Computed values

Formula  Symmetry  System  Functional  Result
RhNb  Pm-3m  at the lattice parameters of MnRh  r2SCAN  mean distance to the nearest neighbour 2.618 Å; mean distance from the Nb site to its 8 nearest neighbours 2.618 Å
lutetium tungstate (Lu2W3O12)  C2/c  -  r2SCAN  electron Frohlich coupling 4.87; electron polaron binding 300 meV; hole Frohlich coupling 5.29; hole polaron binding 328 meV; mean longitudinal polar phonon 57 meV
C26H30Cu2N4O10  P-1  -  r²SCAN+rVV10  energy above hull 170 meV/atom; cohesive energy 4.88 eV/atom; density 1.73 g/cm³
Hf4C3O  Cmmm  -  PBEsol  elastic Debye temperature 530.8 K
CrFeO4F  C2/c  -  r²SCAN+U  calculated band gap 2.30 eV
Nb2FeRuAs2  Pm  -  r2SCAN  electrons per atom (filled shells, Nb 4d) 4.1; band centre from the valence band top (filled shells, Nb 4d) -2.52 eV; electrons per atom (filled shells, Fe 3d) 7.1; band centre from the valence band top (filled shells, Fe 3d) -1.61 eV; electrons per atom (filled shells, Ru 4d) 7.4; band centre from the valence band top (filled shells, Ru 4d) -2.70 eV
Hf2RhIn  P4/mmm  -  r2SCAN  states at Fermi level with spin-orbit coupling 0.69 per eV per atom
PdCuAg2Cl6  P1  -  r²SCAN+rVV10  hole mass (at 13° from [1−11]) 3.1 m_e; hole mass (at 19° from the normal to the ac plane) 11 m_e; hole mass (at 22° from [10−1]) 19 m_e